DFT results

r2SCAN+rVV10 run on Ga2IrBa2 in R-3m, no. 166 finished: energy above the convex hull = 66 meV per atom, cohesive energy Ec = 4.08 eV atom⁻¹, density of states at the Fermi level = 0.71 per eV per atom, γ_band = 8.40 mJ/(mol K²), density ρ = 6.50 g/cc, formation energy with SOC = -0.452 eV atom⁻¹